ZrAl$_{2}$ (P6/mmm, no. 191), -4.5% [1-100] uniaxial strain, lateral dimensions fixed; PET-MAD-S 1.6 (machine-learned potential); frequency of the lowest Γ-point optical mode (negative values denote imaginary frequencies) 135.3 cm^-1
Y$_{2}$MgSe$_{4}$ spinel, (100) slab; r2SCAN; E$_{surf}$ 0.55 J m⁻²
Tl (P6$_{3}$/mmc, no. 194); r2SCAN+D3; B$_{0}$ 35 GPa [measured: bulk modulus 35.9 GPa (300 K)]
Ti$_{2}$NbRu$_{3}$ (Amm2, no. 38), lattice fixed to that of Ti$_{2}$NbCo$_{3}$; PBEsol; mean nearest-neighbor separation 2.583 angstrom; mean Ru-site bond distance (CN = 12) 2.636 angstrom
B2 TiTc(110) with a C49 ZrSi$_{2}$(001) overlayer; r2SCAN+rVV10; work of interfacial separation 3.97 J m⁻²; shortest nearest-neighbor distance across the interface 2.35 angstrom; Φ(ZrSi$_{2}$) − Φ(TiTc) -0.168 eV
Co$_{3}$Ni$_{4}$Rh (C2/m, no. 12); r2SCAN; modulus of rigidity (G) 96.5 GPa; E 253 GPa; transverse contraction ratio 0.31; mass per unit volume 9.60 g/cm3; bulk modulus B 224 GPa; universal anisotropy 0.37
CaSWO$_{6}$ (P3, no. 143); r2SCAN; frequency of the lowest Γ-point optical mode (negative values denote imaginary frequencies) 114.9 cm^-1
BaSrMgAs$_{2}$ (Cmc2$_{1}$, no. 36); r2SCAN + SOC; undoped electrical conductivity over relaxation time at 600 K 3e-05 ×10¹⁸ per Ω m s; undoped electrical conductivity over relaxation time at 900 K 0.0030 ×10¹⁸ per Ω m s